We ran CAM-B3LYP on Cd3Zn3S2Te4 [P3m1] and found that its minimum optical phonon frequency ω_min at the Γ point (imaginary modes negative) is 24.82 cm-1.

We ran r2SCAN with HSE06 band edges on aluminum incorporated on the zinc sublattice in Zn₃CaO₄ [Cm, No. 8] (under growth conditions most conducive to the defect, on the 2a site at (0.5, 0, 0.49)) and found that its formation energy (E_F = E_g/2) is -1.21 eV.

We ran HSE06 + spin-orbit coupling on the AlₓGa₁₋ₓAs (x = 0.875)/AlAs₁₋ₓPₓ (x = 0.5625) heterojunction, (001) orientation, at the in-plane lattice constant of GaAs and found that its conduction-band offset (AlAs₀.₄₃₇₅P₀.₅₆₂₅ minus Al₀.₈₇₅Ga₀.₁₂₅As) is -0.331 eV, its valence-band offset (Al₀.₈₇₅Ga₀.₁₂₅As minus AlAs₀.₄₃₇₅P₀.₅₆₂₅) is 0.268 eV, its theoretical energy gap of Al₀.₈₇₅Ga₀.₁₂₅As is 1.965 eV and its theoretical energy gap of AlAs₀.₄₃₇₅P₀.₅₆₂₅ is 1.902 eV.

When holes in Na2PtC2 [P-3m1] is calculated with r2SCAN + spin-orbit coupling (remark: The undoped crystal's own electrons and holes change the coefficient by 10 μV/K or more up to 10¹⁹ per cm³ at 300 K, up to 10²⁰ at 600 K and up to 10²⁰ at 900 K, and the second set's often at heavier doping and lower temperature too. Those values, of which some even have their sign reversed, hang on the gap, and on giving electrons and holes the same relaxation time. r2SCAN usually makes a gap too narrow. HSE06 gives these bands a gap of 0.62 eV), the S at carrier concentration 1e+18 cm⁻³ and T = 300 K is 0 μV/K, the S at carrier concentration 1e+19 cm⁻³ and T = 300 K is 370 μV/K, the S at carrier concentration 1e+20 cm⁻³ and T = 300 K is 224 μV/K and the S at carrier concentration 1e+21 cm⁻³ and T = 300 K is 94 μV/K.

When In₃ZnLa [I4̄m2, No. 119] is calculated with r2SCAN, the optical absorption per unit volume of a small spherical particle in water between 400 and 700 nm is 12 μm²/μm³ and the optical absorption per unit volume of a small spherical particle in water between 700 and 1350 nm is 4.3 μm²/μm³.

We ran HSE06 + spin-orbit coupling on electron carriers in Ti₆BaO₁₃ [P1̄, No. 2] (remark: The electrons are so heavy that they may hop rather than move in bands, which the calculation assumes) and found that its S at carrier concentration 1e+18 cm⁻³ and T = 600 K is -787 μV/K, its S at carrier concentration 1e+19 cm⁻³ and T = 600 K is -589 μV/K, its S at carrier concentration 1e+20 cm⁻³ and T = 600 K is -391 μV/K and its S at carrier concentration 1e+21 cm⁻³ and T = 600 K is -193 μV/K.

We ran r2SCAN on Fe4PdPt [F-43m] and found that its site-resolved magnetic moment (Fe) is 2.91 μB, its site-resolved magnetic moment (Pd) is 0.33 μB and its site-resolved magnetic moment (Pt) is 0.40 μB.

We ran HSE06 on half-Heusler BiPtHo and found that its 300 K conductivity-to-relaxation-time ratio (undoped) is 1.1 ×10¹⁸ per Ω m s, its 600 K conductivity-to-relaxation-time ratio (undoped) is 3.0 ×10¹⁸ per Ω m s and its 900 K conductivity-to-relaxation-time ratio (undoped) is 5.7 ×10¹⁸ per Ω m s.

When SnZrMg [Pnma, No. 62] is calculated with r2SCAN, the imaginary part of the interband dielectric function at 3 eV is 17 and the imaginary part of the interband dielectric function at 5 eV is 13.

When ZnSc₃C [Pm3̄m, No. 221] is calculated with r2SCAN, the net magnetization is 0.18 μB per atom.

We ran r2SCAN shifted to the HSE06 gap on MoNpBi₂O₈ [Cmmm, No. 65] and found that its refractive index in the long-wavelength limit is 2.62, its ε_∞ is 6.85, its refractive index n (λ = 589 nm) is 2.84, its optical anisotropy Δn in the long-wavelength limit is 0.108, its birefringence Δn at 589 nm is 0.062 and its direct optical absorption onset E_onset at 1 μm⁻¹ is 1.54 eV.

When WMg₃N₄(010) surface [Pmn2₁, No. 31] (terminated by Mg₂N₂ over MgWN) is calculated with r2SCAN, the shift of the outer N atoms toward the vacuum, relative to the slab midplane is -0.06 Å and the shift of the outer Mg atoms toward the vacuum, relative to the slab midplane is -0.23 Å.

We ran r2SCAN on InMg₂B₂ [P6₃/mmc, No. 194] and found that its cell volume per atom is 14.4 Å³ per atom.

When a t-ZrO₂(100)/YNiBi(110) heterostructure is calculated with r2SCAN+rVV10 with HSE06 band edges, the valence-band offset (ZrO₂ minus YNiBi) is -4.67 eV and the conduction-band offset (ZrO₂ minus YNiBi) is 0.803 eV.

When Al₁₂V [Im3̄, No. 204] is calculated with r2SCAN, the K_0 is 90 GPa.

When the complex formed by gallium incorporated on the hafnium sublattice and lanthanum incorporated on the zirconium sublattice in ordered Hf₀.₅Zr₀.₅O₂ [Pc, No. 7] (ordered mixed crystal) is calculated with HSE06 (remark: the host may rearrange around Ga_Hf–La_Zr(0)), the total spin moment for q = 0 is 0 μB.

We ran r2SCAN on Y₂CaH₈ [Immm, No. 71] and found that its E(VB) − E(VB−1) is 1.75 eV.

We ran r2SCAN on Sc3Ni2IrAl3 [P-62m] and found that its DOS at E_F is 0.77 per eV per atom.

We ran r2SCAN on Cu₂Co₂NiTa [Imm2, No. 44] and found that its mean Co–neighbor distance (6 nearest neighbors) is 2.329 Å.

When MnRb₂S₃ [Cmce, No. 64] is calculated with HSE06, the theoretical bandgap is 0.74 eV.

When In₃Hg₃As₂PSe₃ [Cm, No. 8] (ε_biax = +4.5% in the (010) plane) is calculated with PET-MAD-S 1.6 (machine-learned potential), the minimum optical phonon frequency ω_min at the Γ point (imaginary modes negative) is 28.96 cm-1.

We ran r2SCAN+rVV10 on In₂SrGeN₄ [I4̄2m, No. 121] and found that its net magnetization is 0.00 μB per atom.

When Cd3Zn2TeSe4 [Imm2] is calculated with r2SCAN + spin-orbit coupling (remark: The undoped crystal's own electrons and holes change the coefficient by 10 μV/K or more up to 10¹⁸ per cm³ at 900 K, and the second set's often at heavier doping and lower temperature too. Those values hang on the gap, and on giving electrons and holes the same relaxation time. r2SCAN usually makes a gap too narrow. HSE06 gives these bands a gap of 1.21 eV), the 600 K conductivity-to-relaxation-time ratio (undoped) is 0.0017 ×10¹⁸ per Ω m s and the 900 K conductivity-to-relaxation-time ratio (undoped) is 0.038 ×10¹⁸ per Ω m s.

When Ca6Ni5O15 [C2] is calculated with r2SCAN+U, the average net Bader charge per Ca atom is 1.61 e, the average net Bader charge per Ni atom is 1.44 e and the average net Bader charge per O atom is -1.13 e.